According to r2SCAN, monoclinic Fe₅N [No. 10] has a net moment per formula unit of 13.58 μB.
At the r2SCAN level, tetragonal Ni₁₀V₂AsP [No. 139] (remark: another spin order may be lower) shows a net moment per formula unit of 3.39 μB.
According to vdW-DF3-opt2, PClO3 [P21] has a net moment per formula unit of 0.00 μB.
At the r2SCAN level, hexagonal Rh₉Er₂B₆ [No. 191] (remark: 4f moments left out) shows a net moment per formula unit of 0.00 μB.
At the r2SCAN level, cubic CoCa₃O₄ [No. 217] (remark: the magnetic order is undecided) shows a net moment per formula unit of 3.00 μB.
At the r2SCAN level, MnHgSn [P4/nmm] (remark: the magnetic order is undecided) shows a net moment per formula unit of 0.00 μB.
At the r2SCAN level, UPt2Sn2 [P4/nmm] shows a net moment per formula unit of 0.00 μB.
According to r2SCAN, hexagonal SnNi₆Mn [No. 187] has a net moment per formula unit of 6.77 μB.
According to r2SCAN+rVV10, orthorhombic In₅P₃S₃ [No. 25] has a net moment per formula unit of 0.00 μB.
According to r2SCAN+rVV10, monoclinic InPdMg [No. 6] has a net moment per formula unit of 0.00 μB.
According to HSE06, monoclinic PtFe₃ [No. 10] (remark: another spin order may be lower) has a net moment per formula unit of 9.51 μB.
According to r2SCAN, cubic AgSe [No. 225] has a net moment per formula unit of 0.00 μB.
At the r2SCAN level, tetragonal V₈GeSi₉As₆ [No. 99] shows a net moment per formula unit of 0.00 μB.
According to rMS-RPBEl, tetragonal GaPu [No. 139] (remark: another spin order may be lower) has a net moment per formula unit of 5.47 μB.
According to r2SCAN, rhombohedral Bi₂PbRh₃Ba [No. 166] has a net moment per formula unit of 0.00 μB.
According to r2SCAN+rVV10, pyrite-type platinum dibismuthide [No. 205] has a net moment per formula unit of 0.00 μB.